First-principles data

compound & symmetry & system & theory & result \\
\hline
BiSb₃Se₆ & Pmc2₁, #26 & Hᵢ defect & r2SCAN+rVV10, against HSE06's band edges & donor level below the CBM 0.49 eV; acceptor level of interstitial hydrogen above the valence-band maximum 0.91 eV; energy separation between the deepest defect level and the nearest band edge 0.49 eV \\
ordered Ga₀.₅Al₀.₅N & R-3m, #166 & -0.8% [0001] uniaxial strain & PBEsol & elastic tensor component C33 598.6 GPa; elastic tensor component C44 156.0 GPa; E_strained − E_unstrained 1.049 meV/atom; uniaxial tensile stress (negative in compression) -4.609 GPa; isotropic Poisson ratio (VRH) 0.209; speed of sound (longitudinal, polycrystalline) 9.221 km/s \\